CrOCl (space group Pmmn), on the r2SCAN+U+rVV10 structure; CAM-B3LYP; theoretical band gap Eg: 6.68 eV [lab value: band gap 2.8 eV]
NbRh3In2 (space group P4/mmm); r²SCAN; bare plasma frequency ωpl: 4.75 eV; vF,rms: 5.28 ×10⁵ m/s; λ × ρ0: 12.9 ×10⁻¹⁶ Ω m²; min. plasma freq.: 4.48 eV; max. plasma freq.: 5.23 eV; resistivity scaling figure of merit ρλ for the best axis: 12.9 ×10⁻¹⁶ Ω m²
cubic Fe3Al(110) on orthorhombic BaPdS2(110); r2SCAN+rVV10 (remark: this method failed a lab check: work of separation); work per unit area to separate the interface into two free surfaces: 1.97 J m-2
HfTeSe (space group P3m1); r2SCAN+rVV10; 400–700 nm absorption cross section per volume of a sphere in water in the small-particle limit: 19 μm²/μm³; 700–1350 nm absorption cross section per volume of a sphere in water in the small-particle limit: 1.5 μm²/μm³
C10H11NO2S (space group P-1); r2SCAN+rVV10; electric field gradient Vzz at N: -8.14 ×10²¹ V/m²; quadrupole asymmetry parameter for nitrogen: 0.01; absolute value of the nuclear quadrupole coupling constant of nitrogen: 4.02 MHz; highest ν_NQR(N): 3.03 MHz; electric field gradient Vzz at S: 18.0 ×10²¹ V/m²; quadrupole asymmetry parameter for sulfur: 0.96
Mg2NiAu4 (space group I4/mmm); r²SCAN; Ni 3d partial density of states at the Fermi level per eV per Ni atom: 0.66; Au 5d partial density of states at the Fermi level per eV per Au atom: 0.084
CoRhPt2 (space group Cmmm); r²SCAN; formation energy from the elements: -0.11 eV/atom
CsTl2Bi2Cl9 (space group P-3m1); HSE; theoretical minimum direct band gap: 3.78 eV; theoretical band gap with SOC: 2.53 eV; theoretical lowest direct bandgap including spin-orbit interaction: 2.72 eV
SnIrO4 (space group Cmmm); r²SCAN; largest atom-resolved magnetic moment: 0.42 μ_B; magnetisation μ0M: 0.00 T; absolute DOS spin polarization at EF: 0.00 %; energy gain of the FM state over the most stable alternative spin configuration: -6 meV per magnetic atom
Sc2Ir5SiB2 (space group P4/mbm); r²SCAN; rigidity modulus: 135 GPa; modulus of elasticity: 347 GPa; Poisson's ratio ν: 0.28; ρ: 13.9 g/cc; bulk modulus: 265 GPa; A^U: 0.06
LuAlH4F2 (space group I4/mmm); r²SCAN; electron band mass: 0.70 m0
SrLa2YIr (space group P4/mmm); r²SCAN; free-carrier plasma energy without interband screening: 2.90 eV; minimum unscreened plasma energy over polarizations: 2.70 eV; lowest plasmon excitation energy: 10.15 eV; fraction of incident sunlight absorbed by an opaque specimen: 45 %; daylight transmission at 10 nm thickness: 28 %; hyperbolic bandwidth: 0.00 eV
MgAl2VO6 (space group P1), 600 K; r2SCAN+U; 100 × F_cubic/F_harmonic at classical thermal displacements: 18; four-phonon share of heat-carrying phonon scattering in per cent: 9; off-diagonal contribution to lattice thermal conductivity in percent: 16
KLiAgCl3 (space group P21/m); r2SCAN+rVV10; electron band mass: 0.58 m0
bilayer with WSSe on top of WSe2; HSE06 with r2SCAN's spin-orbit shift; theoretical bandgap of WSe2: 1.720 eV; theoretical bandgap of WSSe: 1.904 eV
Zr2Ni2In (space group Cmmm); r²SCAN; average interband contribution to Im(ε) in the 800–2500 nm range: 32
Li3TaO4 (space group P2/c), (100)-oriented surface, top layer half a layer of Li, then 2 O, from the bulk band edges; HSE; surface electron affinity: 0.53 eV
MgGa5 (space group P-62m); GGA-PBEsol; lowest ω_opt(Γ) (< 0 if imaginary): 54.50 cm⁻¹
Al(001)/V-terminated V2AlC(0001) stack; r2SCAN+rVV10 (remark: this method failed its lab check); reversible work per unit area to separate the interface into two free surfaces: 4.34 J m-2; work of adhesion (lesser of the work of separation and twice the metal surface energy): 2.39 J m-2; contact angle: 0 °
Al0.9375In0.0625N/Ga0.375Al0.625N grown on Ga0.375Al0.625N(10−10); HSE06 + SOC (remark: this method failed a lab check: barrier for holes); VBO (Al0.9375In0.0625N − Ga0.375Al0.625N): -0.131 eV
Gd2OS2 (space group P21/c); r²SCAN; energy above hull (E_hull): 4 meV atom⁻¹; E_coh: 6.24 eV/atom; ρ: 6.55 g/cc
In7Ga5 (space group Pmm2); r²SCAN; lightness in the CIE L*a*b* color space: 96; redness (a*): 0.00; colour coordinate b*: 0.00; chroma (C*ab): 0.00
cubic PaAs(100) on a cubic InP(100) substrate; r2SCAN+rVV10 with HSE06 band edges (remark: this method failed a lab check: a barrier's change between two metals on one substrate); φBn: 0.15 eV; φBp: 1.23 eV
Ba5InAl5 (space group P-6m2); r²SCAN; unit-cell edge length a: 6.076 Å; lattice parameter c: 11.36 Å